{"compound": "AgCsF3", "space_group": "I4/mcm, #140", "method": "SevenNet-l3i5 (machine-learned potential)", "unit cell volume (Z = 4) [Å³]": 380.3}
{"compound": "AlBN2", "space_group": "R3m, #160", "method": "DFT (r2SCAN)", "cell volume V (hexagonal axes) [Å³]": 98.44, "number of atoms in the cell": 12}
{"compound": "CuAu-type BiNa", "method": "CHGNet 0.3.0 (machine-learned potential)", "volume of the unit cell [Å³]": 60.24, "number of formula units Z": 1, "volume per atom [Å³]": 30.12}
{"compound": "Ge3STe2", "space_group": "Cm", "method": "SevenNet-0 (machine-learned potential)", "remark": "doubtful: it relaxed to a cell whose proportions differ from the given one's by over 8%", "unit-cell volume [Å³]": 329.7, "number of formula units Z": 2, "volume per atom [Å³]": 27.48}
{"compound": "TiRb2F6", "space_group": "P-3m1, #164", "method": "DFT (PBE)", "unit cell volume [Å³]": 156.1, "number of atoms in the cell": 9}
{"compound": "Ga3PtSr", "space_group": "I4mm, #107", "method": "DFT (PBEsol)", "unit cell volume (10 atoms) [Å³]": 200.6, "volume per atom [Å³]": 20.06}
{"compound": "Bi3InTe4", "space_group": "R-3m", "method": "r2SCAN+rVV10", "volume of the conventional unit cell (hexagonal axes, Z = 6) [Å³]": 1606, "volume per atom [Å³]": 33.46}
{"compound": "Ni3MgCaO8", "space_group": "Cm, #8", "method": "DFT (PBEsol)", "unit cell volume (Z = 2) [Å³]": 269.0}
{"compound": "La5O2NS4", "space_group": "C2/m, #12", "method": "hybrid DFT (HSE06)", "unit-cell volume [Å³]": 1056, "number of atoms in the cell": 48}
{"compound": "ZrHfSi2O8", "space_group": "I-4, #82", "method": "DFT (PBEsol)", "volume of the unit cell [Å³]": 233.2, "number of formula units Z": 2}
{"compound": "Sn2As", "space_group": "R-3m, #166", "method": "rev-vdW-DF2", "unit cell volume (hexagonal axes, Z = 6) [Å³]": 473.4, "volume per atom [Å³]": 26.30}
{"compound": "HfZr2NiSi4", "space_group": "Pm", "method": "DFT (PBEsol)", "cell volume V [Å³]": 129.2, "number of formula units Z": 1, "volume per atom [Å³]": 16.15}
{"compound": "Cu4Cd3O7", "space_group": "Imm2, #44", "method": "SevenNet-0 (machine-learned potential)", "unit cell volume [Å³]": 343.0, "number of formula units Z": 2}
{"compound": "Si", "method": "AFQMC", "volume of the unit cell [Å³]": 160.5, "number of atoms in the cell": 8}
{"compound": "VSiF6", "space_group": "P-31c", "method": "r2SCAN+U", "cell volume V (Z = 2) [Å³]": 175.5}
{"compound": "Sn7Mn4Tm4", "space_group": "I4/mmm, #139", "method": "DFT (r2SCAN)", "unit cell volume (Z = 4) [Å³]": 1328}
{"compound": "wurtzite AlAs", "method": "DFT (PBEsol)", "volume of the conventional unit cell [Å³]": 91.59, "number of formula units Z": 2}
{"compound": "SbOHF2", "space_group": "Cc, #9", "method": "DFT (r2SCAN)", "unit cell volume [Å³]": 281.4, "number of formula units Z": 4}
{"compound": "Mn5Co6Zn", "space_group": "Cmmm", "method": "DFT (PBEsol)", "unit cell volume (Z = 2) [Å³]": 264.5}
{"compound": "SrZn2", "space_group": "I41/amd", "method": "vdW-DF-C09", "unit-cell volume [Å³]": 288.5, "number of atoms in the cell": 12}
{"compound": "RuPtCuAl3", "space_group": "Amm2", "method": "hybrid DFT (HSE06)", "conventional cell volume [Å³]": 166.9, "number of atoms in the cell": 12}
{"compound": "In6AgPdNi4", "space_group": "P2/m, #10", "method": "PET-OMat-S (machine-learned potential)", "volume of the conventional unit cell (12 atoms) [Å³]": 229.3}
{"compound": "GaMoY", "space_group": "P4/nmm, #129", "method": "hybrid DFT (HSE06)", "cell volume [Å³]": 120.9, "number of atoms in the cell": 6, "volume per atom [Å³]": 20.15}
{"compound": "SnIn", "space_group": "P4/mmm, #123", "method": "r2SCAN+SOC", "unit cell volume (Z = 1) [Å³]": 53.77, "volume per atom [Å³]": 26.89}
{"compound": "AlZnAu2La", "space_group": "F222, #22", "method": "DFT (r2SCAN)", "unit-cell volume (Z = 4) [Å³]": 419.7}
{"compound": "PdBa2H6", "space_group": "Cmce, #64", "method": "PET-MAD-S 1.6 (machine-learned potential)", "cell volume V [Å³]": 508.8, "number of formula units Z": 4}
{"compound": "Sc5AuCu4O10", "space_group": "P63/mmc, #194", "method": "hybrid DFT (HSE06)", "volume of the conventional unit cell (40 atoms) [Å³]": 520.4}
{"compound": "Be3Hg2SnSe6", "space_group": "C2, #5", "method": "DFT (PBEsol)", "cell volume [Å³]": 608.9, "number of formula units Z": 2}
{"compound": "Ru2YLaSi2", "space_group": "P4mm, #99", "method": "DFT (r2SCAN)", "unit-cell volume (Z = 1) [Å³]": 122.7}
{"compound": "Y2Cu3Zn", "space_group": "Cm", "method": "DFT (PBEsol)", "cell volume V [Å³]": 210.5, "number of atoms in the cell": 12, "volume per atom [Å³]": 17.54}
{"compound": "ScY2Mg", "space_group": "P4mm, #99", "method": "DFT (PBEsol)", "volume of the unit cell [Å³]": 107.7, "number of atoms in the cell": 4}
{"compound": "Mg3SiO5", "space_group": "P4/nmm, #129", "method": "DFT (PBE)", "volume of the unit cell (18 atoms) [Å³]": 193.0}